Calculated properties

Sn₂S₃ (tin sulfide) [P-3m1, no. 164]
functional: r2SCAN+rVV10
lowest optical phonon at the zone centre (negative if imaginary): -41.99 cm⁻¹

PbTh(PO₄)₂ [P-1, no. 2]
functional: r2SCAN shifted to the HSE06 gap
onset of direct absorption at 1 per μm: 6.23 eV
calculated onset above band gap: 0.15 eV
onset of direct absorption at 10 per μm: 6.49 eV
direct absorption at 589 nm: 0.00 per μm
efficiency of an ideal solar cell 0.5 μm thick by direct absorption: 0.0 %

intermetallic Hf₆ZnIn₅ [Cmmm, no. 65]
functional: r²SCAN
volume: 20.8 Å³ per atom

intermetallic AgAu₄Bi [P6/mmm, no. 191]
functional: r²SCAN
width of hyperbolic range: 0.00 eV
mean interband ε2 from 800 to 2500 nm: 31

Sr₄AgAs (strontium silver arsenide) [P2/m, no. 10], keeping the Ba₄AgAs lattice
functional: r2SCAN+D3(BJ)
lowest optical phonon at the zone centre (negative if imaginary): 40.05 cm⁻¹

MoTaS₄ (molybdenum tantalum sulfide) [P-6m2, no. 187], P_{S} center (next to 3 Mo), site fraction 1/16
functional: r2SCAN+rVV10
density of states within about 0.4 eV of the Fermi level: 0.449 states/eV per atom

CaAuScSe3 [P21/m]
functional: HSE06 + spin-orbit coupling
undoped conductivity over relaxation time (300 K): 0.042 ×10¹⁸ per Ω m s
undoped conductivity over relaxation time (600 K): 0.63 ×10¹⁸ per Ω m s
undoped conductivity over relaxation time (900 K): 1.9 ×10¹⁸ per Ω m s

BaNbVO₆ (barium niobium vanadium oxide) [P3, no. 143], hole transport
functional: r2SCAN + spin-orbit coupling
highest power factor over relaxation time (300 K): 13 ×10¹⁰ W/(m K² s)
highest power factor over relaxation time (600 K): 25 ×10¹⁰ W/(m K² s)
highest power factor over relaxation time (900 K): 28 ×10¹⁰ W/(m K² s)

W₂Ti₂S₇Se [P3m1, no. 156], biaxial ε∥ = +3%, (0001) plane
functional: GFN1-xTB (tight binding)
remark: doubtful: it relaxed to a cell whose proportions differ from the given one's by over 8%
volume: 17.9 Å³ per atom

Cs2LiCrH6 [P-3m1]
functional: r²SCAN
mean Bader charge (Cs): 0.81 e
mean Bader charge (Li): 0.87 e
mean Bader charge (Cr): 1.22 e
mean Bader charge (H): -0.62 e

Yb2GeSe4 [P21/m]
functional: r2SCAN+rVV10
field gradient Vzz (Ge): -1.91 ×10²¹ V/m²
field gradient's asymmetry (Ge): 0.26
quadrupole coupling size (Ge): 9.03 MHz
highest NQR line (Ge): 1.50 MHz

intermetallic La₈Cu₂Au [C2/m, no. 12]
functional: r²SCAN
plasma frequency: 2.47 eV
rms Fermi velocity: 3.08 ×10⁵ m/s
resistivity times mean free path: 26.3 ×10⁻¹⁶ Ω m²
lowest plasma frequency: 1.94 eV
highest plasma frequency: 2.71 eV
resistivity times mean free path along best axis: 21.6 ×10⁻¹⁶ Ω m²